{"compound": "Gd₃Ni₁₉B₁₀", "space_group": "C2/m, #12", "method": "r2SCAN", "distance to the convex hull [meV atom⁻¹]": 20, "atomisation energy per atom [eV atom⁻¹]": 5.48, "N(EF) [per eV per atom]": 0.52, "band-structure Sommerfeld coefficient γ_band [mJ/(mol K²)]": 39.4, "mass density [g/cm^3]": 8.62}